crystal, symmetry, method, result
Pd2CoCuO4, "P2/m, monoclinic", CHGNet 0.3.0 (machine-learned potential), unit-cell volume (Z = 1) 89.27 Å³; volume per atom 11.16 Å³
c-boron phosphide, -, GFN1-xTB (tight binding), cell volume (8 atoms) 95.75 Å³
Te2SO3, "Pmn21, orthorhombic", r²SCAN+rVV10, unit cell volume (Z = 2) 228.4 Å³
LaInN2, "P4/mmm, tetragonal", r²SCAN+rVV10, unit cell volume (4 atoms) 63.55 Å³
LuGeNO2, Imma, r²SCAN+rVV10, cell volume (20 atoms) 210.9 Å³; volume per atom 10.55 Å³
MoIr3, P63/mmc, PET-OMat-S (machine-learned potential), conventional cell volume (8 atoms) 116.8 Å³
W2CoCu, "P4/mmm, tetragonal", SevenNet-0 (machine-learned potential), unit cell volume 55.52 Å³; number of atoms in the cell 4; volume per atom 13.88 Å³
Na4Ba2O(PO4)2, "I4/mmm, tetragonal", r2SCAN meta-GGA, unit-cell volume (Z = 2) 532.4 Å³; volume per atom 15.66 Å³
Ni, Fm-3m, r2SCAN meta-GGA, cell volume V 42.13 Å³; number of atoms in the cell 4
TaN, P63/mmc, SevenNet-0 (machine-learned potential), cell volume 43.73 Å³; number of atoms in the cell 4
Nb3Ru6AlNi2, Immm, MACE-MPA-0 (machine-learned potential), conventional cell volume (Z = 2) 348.2 Å³; volume per atom 14.51 Å³
Ni8CoRh15O32, "P-1, triclinic", HSE06 hybrid DFT, volume of the conventional unit cell (56 atoms) 604.2 Å³